Formula  Space group  Method  Computed least direct gap [eV]  Computed band gap with spin-orbit coupling [eV]  Computed least direct gap with spin-orbit coupling [eV]
Fr2CuH3  C2/c  HSE06  2.49  2.18  2.46